First-principles data

Task: estimate the DD-RSH-CAM result for PtSn2Se5S (Cm).
Answer: calculated band gap 1.6 eV

Q: What does DFT-HSE06 give for HgRb2O2 (I4/mmm)?
A: The calculated band gap is 3.5 eV.

Q: What does DFT-r2SCAN give for Zr2EuLaO7 (Imma)?
A: The calculated band gap is 0.6 eV.

Task: estimate the DFT (LDA) result for ZnMg5Se3Te3 (P3m1) (+1.5% equibiaxial strain in (11-20)).
Answer: calculated band gap 1.3 eV

Q: What does r2SCAN+rVV10 give for ScSrCsBr6 (P-31c)?
A: The calculated band gap is 3.9 eV.

Q: What does DFT-HSE06 give for Ag6TeS2 (C2/c)?
A: The calculated band gap is 0.9 eV.

Task: estimate the GW (G₀W₀@r2SCAN) result for Mo2MgO4 (Fd-3m).
Answer: calculated band gap 2.3 eV

Task: estimate the DFT-r2SCAN result for Ca2TaSbO7 (P-4m2).
Answer: calculated band gap 1.7 eV

Task: estimate the DFT-HSE06 result for ordered RbCd0.5Zn0.5Bi (P-6m2) (lattice fixed to that of Rb2CdZnSb2).
Answer: calculated band gap 0.0 eV

Task: estimate the DFT-r2SCAN result for AgSrP (P63/mmc).
Answer: calculated band gap 0.6 eV

Q: What does DFT-HSE06 give for C12H28B10Si2 (C2/m)?
A: The calculated band gap is 5.4 eV.

Q: What does DFT-r2SCAN give for Pd5Mg2Sc (I4/mmm)?
A: The calculated band gap is 0.0 eV.